Ta2Nb2CN (P-3m1), on the lattice of Ta2Mo2CN
functional: DFT-r2SCAN
phonon resistivity ρph perpendicular to c at T = 300 K: 18.41 μΩ-cm
e-ph resistivity at 300 K (I ∥ c): 13.75 μΩ-cm
electron-phonon coupling constant λ: 0.439
300 K electron mean free path: 7.789 nm

Pb2Mg2STe2Se (Amm2)
functional: PET-OMat-S (machine-learned potential)
frequency of the lowest Γ-point optical mode (negative values denote imaginary frequencies): -40.95 cm⁻¹

GeSeTe (C2/m), freestanding sheet, 1-layer
functional: DFT (LDA)
density of states within about 0.2 eV of the Fermi energy: 0.370 states/eV per atom

Na3Ag3W2O6F6 (R-3), H_i, in equilibrium with the host's decomposition products
functional: r²SCAN with HSE06 band edges
formation energy (EF = Eg/2): 1.45 eV

Pm-3m YbHg(110) on Fd-3m La2Zr2O7(110)
functional: r²SCAN+rVV10 with HSE06 band edges
remark: this method failed a lab check: a barrier's change between two metals on one substrate
n-type barrier height: 1.16 eV
p-type barrier height: 4.39 eV

Au2Sc2SnS4 (P3m1)
functional: r²SCAN+rVV10
formation energy per atom: -1.21 eV atom⁻¹

NdCu4Al8 (I4/mmm), (101) surface, ending in Al over Cu2Al2
functional: DFT-r2SCAN
electron work function: 4.33 eV

CaMnIrSi2 (I-4m2)
functional: DFT-r2SCAN
local magnetic moment on Ca: -0.04 Bohr magnetons
local magnetic moment on Mn: 2.93 Bohr magnetons
local magnetic moment on Ir: -0.03 Bohr magnetons
local magnetic moment on Si: -0.08 Bohr magnetons

LuPoBr (Pmmn)
functional: DFT-HSE06
calculated Eg^dir: 1.66 eV
calculated energy gap including spin-orbit interaction: 0.97 eV
calculated minimum vertical band gap in the presence of SOC: 1.21 eV

hexagonal gallium telluride, electrons as charge carriers
functional: PBEsol on HSE06 bands with spin–orbit coupling
all-valley density-of-states mass m_DOS at 300 K: 0.60 m_e
band-edge effective density of states at T = 300 K: 1.2 ×10¹⁹ per cm³
model-predicted Seebeck coefficient α at a doping level of 1e18 cm⁻³ and T = 300 K: -380 μV/K
highest model-predicted power factor (PF) at 300 K: 16 μW/(cm K²)
electronic dielectric constant: 8.50
static dielectric constant ε0: 10.3

orthorhombic SrRhO3, double counting: following, bands: r2scan, kelvin: 600
functional: r²SCAN+DMFT at 600 K
magnetic-ion share of the DMFT DOS at the gap edge where that share is smaller (0 if gapless or if a wide band sets the gap): 0.00 %

V12NiAl3 (Pmmm)
functional: DFT-r2SCAN
V 3d projected DOS at the Fermi level (states/eV per V atom): 1.34
Ni 3d projected DOS at the Fermi level (states/eV per Ni atom): 0.43
Al 3p projected DOS at the Fermi level (states/eV per Al atom): 0.27

MoMnIrSi (F-43m)
functional: DFT-r2SCAN
DOS at EF: 0.27 per eV per atom

C6H26N4O10S2 (P-1)
functional: r²SCAN+rVV10
electron density-of-states effective mass: 1.4 m_e
effective density of states at the conduction band edge at 300 K: 4.2e+19 cm^-3
energy distance from the lowest conduction band to the next: 0.81 eV
effective mass (holes): 35 m_e
density of states effective mass of holes: 22 m_e
hole effective density of states (Nv) at 300 K: 2.6e+21 cm^-3

Sr(ClO3)2 (Fdd2)
functional: r²SCAN shifted to the HSE06 gap
refractive index n (λ → ∞): 1.66
electronic dielectric constant: 2.76
real refractive index (589 nm): 1.68
birefringence in the long-wavelength limit: 0.080
birefringence at 589 nm: 0.084
Abbe's number: 56

CsLuSnS4 (P-1)
functional: HSEsol
formation energy per atom: -1.40 eV atom⁻¹

Ba3Ga3Si2SbO14 (P321)
functional: evGW@r²SCAN
calculated band gap: 6.75 eV

ZrVAt6 (P-31m)
functional: r²SCAN+D3(BJ)
length of lattice vector a: 7.395 Å
cell parameter along the c axis: 6.876 Å

HfTi2ZnN (P4/mmm)
functional: DFT-r2SCAN
maximum ρλ over the transport axes: 17.8 ×10⁻¹⁶ Ω m²
charge-current spin polarization Pj: -50 %

Bi2GeTe4 (R-3m)
functional: optB88-vdW
ρ_calc: 7.13 g/cc
decomposition energy (negative if stable): 6 meV per atom
experiment: density 7.54 g/cm³ (hexagonal, experimental density)

KTi2Cl7 (P2_1/m)
functional: r²SCAN+U+rVV10
electron density-of-states effective mass: 11 m_e
effective density of states at the conduction band edge at 300 K: 9.5e+20 cm^-3
separation between the lowest conduction band and the next one of the same spin: 0.15 eV
density of states effective mass of holes: 27 m_e
hole effective density of states (Nv) at 300 K: 3.6e+21 cm^-3
VB1–VB2 splitting in the spin channel of the VBM: 0.00 eV

C7H7N5S (C2/c)
functional: r²SCAN+rVV10
energy offset between the first and second valence bands: 0.00 eV

Zr3Ge2 (P4/mbm)
functional: DFT-r2SCAN
DOS at EF: 0.76 per eV per atom

HgBeS2 (I-42d)
functional: the Bethe-Salpeter equation for an X-ray absorption spectrum (on r²SCAN's bands)
BSE-calculated cross-section σ at the first peak of the sulfur K-edge NEXAFS spectrum: 0.23 Mb

Hg2O(NO3) (P2_1/c)
functional: r²SCAN+rVV10
average volume per atom: 14.7 Å^3/atom

rock-salt rubidium chloride (Fm-3m), electrons as charge carriers
functional: HSE06 with spin–orbit coupling
thermoelectric power at 600 K and a carrier density of 1e+18 cm⁻³: -473 μV/K
thermoelectric power at 600 K and a carrier density of 1e+19 cm⁻³: -279 μV/K
thermoelectric power at 600 K and a carrier density of 1e+20 cm⁻³: -110 μV/K

Ba3Sr2CaO6 (C2/m)
functional: DFT-r2SCAN
electron density-of-states effective mass: 1.3 m_e
effective density of states at the conduction band edge at 300 K: 3.5e+19 cm^-3
energy distance from the lowest conduction band to the next: 0.81 eV
effective mass (holes): 2.1 m_e
density of states effective mass of holes: 6.8 m_e
hole effective density of states (Nv) at 300 K: 4.5e+20 cm^-3

KNi(CO3)2 (R-3)
functional: r²SCAN+U
log-log slope of magnetic moment versus volume: 0.63
bulk modulus: 49.3 GPa

Ca2Pd4Sn3 (Cmce)
functional: DFT-r2SCAN
imaginary part of the dielectric constant due to interband transitions at 3 eV: 7.2
imaginary part of the dielectric constant due to interband transitions at 5 eV: 7.0

GaCrTeO6 (P4_2nm)
functional: r²SCAN+U and HSE06
single-crystal elastic constant C11: 288 GPa
single-crystal elastic constant C12: 185 GPa
single-crystal elastic constant C13: 144 GPa
single-crystal elastic constant C33: 473 GPa
single-crystal elastic constant C44: 122 GPa
single-crystal elastic constant C66: 211 GPa

Ga6P3As2Sb (P3m1)
functional: DFT-r2SCAN
frequency of the lowest Γ-point optical mode (negative values denote imaginary frequencies): 38.54 cm⁻¹
isotropic average of the lattice thermal conductivity tensor at 300 K: 24.02 W/(m K)
phonon thermal conductivity perpendicular to the c-axis at 300 K: 29.02 W/(m K)
average κL at 300 K (isotopically pure): 24.68 W/(m K)

Mn3ZnN antiperovskite
functional: DFT-r2SCAN
CIE L*: 75
a*: 1
b*: 4
chroma in the CIE L*a*b* colour space: 5